Computed values

Crystal & Space group & Method & Result \\
\hline
NiPtSn & P21/m & r²SCAN & 3d orbital population per Ni atom (occupied states) 8.9; normalized first moment of the occupied Ni 3d projected density of states about E$_F$ -1.66 eV; 5d orbital population per Pt atom (occupied states) 9.1; normalized first moment of the occupied Pt 5d projected density of states about E$_F$ -3.48 eV; 5s orbital population per Sn atom (occupied states) 1.4; normalized first moment of the occupied Sn 5s projected density of states about E$_F$ -8.35 eV \\
CoMnN2 & I-42d & r²SCAN & 3d orbital population per Co atom (occupied states) 7.3; normalized first moment of the occupied Co 3d projected density of states about E$_F$ -2.74 eV; 3d orbital population per Mn atom (occupied states) 5.2; normalized first moment of the occupied Mn 3d projected density of states about E$_F$ -3.64 eV; 2p orbital population per N atom (occupied states) 4.2; normalized first moment of the occupied N 2p projected density of states about E$_F$ -5.07 eV \\
hexagonal LuRu$_3$B$_2$ & P6/mmm & r²SCAN & 2p orbital population per B atom (occupied states) 2.4; normalized first moment of the occupied B 2p projected density of states about E$_F$ -4.00 eV \\
rhombohedral BaY$_2$Mg$_9$ & R$\bar{3}$m & r²SCAN & 5p orbital population per Ba atom (occupied states) 6.0; normalized first moment of the occupied Ba 5p projected density of states about E$_F$ -13.88 eV; 4d orbital population per Y atom (occupied states) 2.4; normalized first moment of the occupied Y 4d projected density of states about E$_F$ -1.04 eV \\
cubic Dy$_4$Sb$_3$ & I$\bar{4}$3d & r2SCAN+rVV10 & 5d orbital population per Dy atom (occupied states) 2.2; normalized first moment of the occupied Dy 5d projected density of states about E$_F$ -2.41 eV; 5s orbital population per Sb atom (occupied states) 1.5; normalized first moment of the occupied Sb 5s projected density of states about E$_F$ -9.90 eV; 5p orbital population per Sb atom (occupied states) 3.7; normalized first moment of the occupied Sb 5p projected density of states about E$_F$ -3.13 eV \\
tetragonal Mn$_2$FeNiN & P4/mmm & r²SCAN & 2p orbital population per N atom (occupied states) 4.4; normalized first moment of the occupied N 2p projected density of states about E$_F$ -6.49 eV \\
tetragonal Ta$_3$Ru$_5$B$_2$ & P4/mbm & r²SCAN & 5d orbital population per Ta atom (occupied states) 3.7; normalized first moment of the occupied Ta 5d projected density of states about E$_F$ -3.43 eV; 4d orbital population per Ru atom (occupied states) 7.2; normalized first moment of the occupied Ru 4d projected density of states about E$_F$ -3.59 eV; 2p orbital population per B atom (occupied states) 2.5; normalized first moment of the occupied B 2p projected density of states about E$_F$ -5.02 eV \\
SrHfV2O8 & C2/m & r²SCAN & 5d orbital population per Hf atom (occupied states) 1.6; VBM-referenced center of mass of the occupied Hf 5d partial DOS -3.10 eV; 3d orbital population per V atom (occupied states) 2.9; VBM-referenced center of mass of the occupied V 3d partial DOS -2.93 eV; 2p orbital population per O atom (occupied states) 4.9; VBM-referenced center of mass of the occupied O 2p partial DOS -1.91 eV \\
cubic RhPSe & P2$_1$3 & r²SCAN & 4d orbital population per Rh atom (occupied states) 8.1; VBM-referenced center of mass of the occupied Rh 4d partial DOS -2.70 eV; 3p orbital population per P atom (occupied states) 3.3; VBM-referenced center of mass of the occupied P 3p partial DOS -3.58 eV; 4p orbital population per Se atom (occupied states) 4.2; VBM-referenced center of mass of the occupied Se 4p partial DOS -3.88 eV \\
orthorhombic SnSb & Cmcm & r2SCAN+rVV10 & 5p orbital population per Sb atom (occupied states) 3.3; normalized first moment of the occupied Sb 5p projected density of states about E$_F$ -2.96 eV \\
tetragonal Fe$_2$Pd$_9$Sn & P4/mmm & r²SCAN & 5p orbital population per Sn atom (occupied states) 2.4; normalized first moment of the occupied Sn 5p projected density of states about E$_F$ -4.32 eV \\
rhombohedral PtInGe & R$\bar{3}$m & r²SCAN & 4s orbital population per Ge atom (occupied states) 1.5; normalized first moment of the occupied Ge 4s projected density of states about E$_F$ -8.65 eV; 4p orbital population per Ge atom (occupied states) 2.5; normalized first moment of the occupied Ge 4p projected density of states about E$_F$ -3.89 eV \\
orthorhombic YZr$_5$In$_6$ & Immm & r²SCAN & 4d orbital population per Y atom (occupied states) 2.2; normalized first moment of the occupied Y 4d projected density of states about E$_F$ -2.00 eV; 4d orbital population per Zr atom (occupied states) 3.1; normalized first moment of the occupied Zr 4d projected density of states about E$_F$ -1.53 eV; 5s orbital population per In atom (occupied states) 1.1; normalized first moment of the occupied In 5s projected density of states about E$_F$ -6.08 eV \\
monoclinic K$_3$ScIn$_2$O$_6$ & C2/m & r²SCAN & 3p orbital population per K atom (occupied states) 5.9; VBM-referenced center of mass of the occupied K 3p partial DOS -12.22 eV; 3d orbital population per Sc atom (occupied states) 1.1; VBM-referenced center of mass of the occupied Sc 3d partial DOS -1.99 eV; 5s orbital population per In atom (occupied states) 0.6; VBM-referenced center of mass of the occupied In 5s partial DOS -4.13 eV \\
monoclinic Tl$_3$Ce$_2$BiSe$_6$ & C2/m & r2SCAN+rVV10 & 6s orbital population per Tl atom (occupied states) 1.9; VBM-referenced center of mass of the occupied Tl 6s partial DOS -5.21 eV; 6p orbital population per Tl atom (occupied states) 0.9; 5d orbital population per Ce atom (occupied states) 1.7; 4f orbital population per Ce atom (occupied states) 1.2; VBM-referenced center of mass of the occupied Ce 4f partial DOS -0.22 eV \\
monoclinic Tl$_3$UNp$_2$S$_6$ & C2/m & r2SCAN+rVV10 & 6s orbital population per Tl atom (occupied states) 1.9; VBM-referenced center of mass of the occupied Tl 6s partial DOS -5.72 eV; 6p orbital population per Tl atom (occupied states) 0.9; 6d orbital population per U atom (occupied states) 2.1; 5f orbital population per U atom (occupied states) 3.1; VBM-referenced center of mass of the occupied U 5f partial DOS -0.59 eV \\
orthorhombic TiRh$_2$Cu & Pmmn & r²SCAN & 3d orbital population per Ti atom (occupied states) 2.7; normalized first moment of the occupied Ti 3d projected density of states about E$_F$ -2.50 eV; 4d orbital population per Rh atom (occupied states) 8.4; normalized first moment of the occupied Rh 4d projected density of states about E$_F$ -2.60 eV; 3d orbital population per Cu atom (occupied states) 9.7; normalized first moment of the occupied Cu 3d projected density of states about E$_F$ -2.34 eV \\
Y4Ag2In5 & P2/m & r²SCAN & 4d orbital population per Y atom (occupied states) 2.1; normalized first moment of the occupied Y 4d projected density of states about E$_F$ -2.02 eV; 4d orbital population per Ag atom (occupied states) 9.7; normalized first moment of the occupied Ag 4d projected density of states about E$_F$ -5.43 eV; 5s orbital population per In atom (occupied states) 1.1; normalized first moment of the occupied In 5s projected density of states about E$_F$ -5.64 eV \\
NbMoGe & Pnma & r²SCAN & 4d orbital population per Nb atom (occupied states) 4.3; normalized first moment of the occupied Nb 4d projected density of states about E$_F$ -2.68 eV; 4d orbital population per Mo atom (occupied states) 5.3; normalized first moment of the occupied Mo 4d projected density of states about E$_F$ -2.91 eV; 4s orbital population per Ge atom (occupied states) 1.2; normalized first moment of the occupied Ge 4s projected density of states about E$_F$ -10.08 eV \\
trigonal NaLiPaCl$_6$ & P$\bar{3}$1c & r2SCAN+rVV10 & 6d orbital population per Pa atom (occupied states) 2.1; 5f orbital population per Pa atom (occupied states) 1.8; VBM-referenced center of mass of the occupied Pa 5f partial DOS -1.58 eV; 3p orbital population per Cl atom (occupied states) 5.4; VBM-referenced center of mass of the occupied Cl 3p partial DOS -4.10 eV \\
monoclinic C$_7$H$_6$O$_2$S$_5$ & P2$_1$ & r2SCAN+rVV10 & 2p orbital population per C atom (occupied states) 2.5; VBM-referenced center of mass of the occupied C 2p partial DOS -6.17 eV; 1s orbital population per H atom (occupied states) 0.6; VBM-referenced center of mass of the occupied H 1s partial DOS -5.98 eV; 2p orbital population per O atom (occupied states) 4.2; VBM-referenced center of mass of the occupied O 2p partial DOS -4.71 eV \\
cubic Pb$_2$Cm$_2$O$_7$ & Fd$\bar{3}$m & r²SCAN & 6s orbital population per Pb atom (occupied states) 0.9; VBM-referenced center of mass of the occupied Pb 6s partial DOS -7.64 eV; 6p orbital population per Pb atom (occupied states) 0.9; VBM-referenced center of mass of the occupied Pb 6p partial DOS -4.11 eV; occupation number n_6d per Cm atom 1.1; center of gravity of occupied Cm 6d states relative to the valence band edge E$_v$ -3.21 eV \\
Ca2RhAs2 & C2/m & r²SCAN & 4d orbital population per Rh atom (occupied states) 8.5; normalized first moment of the occupied Rh 4d projected density of states about E$_F$ -2.79 eV; 4s orbital population per As atom (occupied states) 1.7; normalized first moment of the occupied As 4s projected density of states about E$_F$ -11.05 eV; 4p orbital population per As atom (occupied states) 4.2; normalized first moment of the occupied As 4p projected density of states about E$_F$ -3.03 eV \\
monoclinic ReH$_2$Br$_6$ & P2$_1$/c & r2SCAN+rVV10 & 5d orbital population per Re atom (occupied states) 5.2; VBM-referenced center of mass of the occupied Re 5d partial DOS -2.86 eV; 1s orbital population per H atom (occupied states) 0.6; VBM-referenced center of mass of the occupied H 1s partial DOS -6.25 eV; 4p orbital population per Br atom (occupied states) 5.2; VBM-referenced center of mass of the occupied Br 4p partial DOS -2.64 eV \\